First-principles data

r2SCAN+SOC predicts that orthorhombic BaSi2 [Pnma, #62] has a conventional cell volume of 708.4 Å³ and a number of formula units Z of 8.
r2SCAN predicts that Cs2ZnSnTe4 [I-42m, #121] has a cell volume of 627.0 Å³ and a number of formula units Z of 2.
PBE predicts that GaAlN2 [Pmn21, #31] has a unit cell volume (8 atoms) of 89.56 Å³.
optB86b-vdW gives Sn(NH2)Br [Immm, #71] a conventional cell volume (Z = 4) of 381.2 Å³.
PET-OMat-S (machine-learned potential) predicts that ZrNb3AlN5 [Imm2] has a unit cell volume of 215.6 Å³ and a number of atoms in the cell of 20.
r2SCAN gives CaAlPaO5 [C2/c] a volume of the unit cell (Z = 4) of 461.4 Å³.
SevenNet-l3i5 (machine-learned potential) predicts that ZrGe2SiO8 [Cmmm, #65] has a unit cell volume (24 atoms) of 244.1 Å³.
MACE-MPA-0 (machine-learned potential) predicts that η2-AlCu has a unit-cell volume (20 atoms) of 280.7 Å³.
vdW-DF3-opt2 predicts that Sc3Te2Se [P-3m1, #164] has a volume of the unit cell (Z = 1) of 139.7 Å³ and a volume per atom of 23.28 Å³.
r2SCAN+U predicts that Ba2NiTeO6 [Fm-3m, #225] has a unit-cell volume of 535.2 Å³ and a number of atoms in the cell of 40.
PET-OMat-S (machine-learned potential) gives TiHf2O6 [C222, #21] a unit-cell volume (18 atoms) of 418.5 Å³.
MACE-MPA-0 (machine-learned potential) gives CoAu3Al6 [P3m1, #156] a cell volume (10 atoms) of 165.0 Å³.
r2SCAN gives Cs3Mn2P2H [I4/mmm, #139] a unit-cell volume of 470.9 Å³ and a number of atoms in the cell of 16.
r2SCAN gives face-centered cubic Cd a volume of the conventional unit cell (4 atoms) of 87.40 Å³.
PET-MAD-S 1.6 (machine-learned potential) gives Ta2WB2 [P4/mbm, #127] a volume of the conventional unit cell of 122.1 Å³ and a number of atoms in the cell of 10.
PBE predicts that NiAsSe [P213] has a cell volume V of 203.1 Å³ and a number of atoms in the cell of 12.
PBE gives TiW3 [Ama2] a cell volume (16 atoms) of 260.9 Å³ and a volume per atom of 16.31 Å³.
PBEsol predicts that MnB2SiO6 [R-3, #148] has a volume of the unit cell (hexagonal axes, Z = 3) of 258.2 Å³.
r2SCAN predicts that nickelphosphide (Ni3P) has a volume of the conventional unit cell (32 atoms) of 340.2 Å³.
r2SCAN+D4 predicts that Te [R-3m, #166] has a unit-cell volume (hexagonal axes) of 95.79 Å³ and a number of atoms in the cell of 3.
PBEsol predicts that ZrTi2AgIn2 [I4/mmm] has a cell volume of 448.3 Å³ and a number of atoms in the cell of 24.
r2SCAN predicts that MoNiP [Pnma, #62] has a unit cell volume of 145.8 Å³ and a number of atoms in the cell of 12.
MACE-MPA-0 (machine-learned potential) predicts that YLuH6O6 [P-6] has a cell volume V (Z = 1) of 119.7 Å³ and a volume per atom of 8.553 Å³.
PBEsol gives SrZrO3 [Pnma] a cell volume V (20 atoms) of 274.3 Å³.
LDA gives Y6FeBi2 [P-62m, #189] a cell volume (9 atoms) of 232.6 Å³ and a volume per atom of 25.84 Å³.
MACE-MPA-0 (machine-learned potential) gives Ag2ZnSiTe4 [I-42m, #121] a unit-cell volume (Z = 2) of 496.8 Å³ and a volume per atom of 31.05 Å³.
PBE predicts that Sr2PH [P3m1, #156] has a unit-cell volume of 120.1 Å³, a number of atoms in the cell of 4 and a volume per atom of 30.02 Å³.
PBEsol gives TiMo6 [Fmmm] a unit-cell volume (28 atoms) of 429.6 Å³.
SevenNet-0 (machine-learned potential) predicts that Y2LuScS6 [C2/m, #12] has a unit cell volume (Z = 2) of 433.2 Å³.
HSE06 gives Sr4Ag2O5 [C2/m, #12] a unit cell volume (22 atoms) of 388.1 Å³.
MACE-MPA-0 (machine-learned potential) predicts that Sc2Ga2SnO8 [C2/m, #12] has a volume of the conventional unit cell (26 atoms) of 313.7 Å³.
r2SCAN+U gives NaCoF4 [P21/c] a unit cell volume (Z = 2) of 143.2 Å³ and a volume per atom of 11.93 Å³.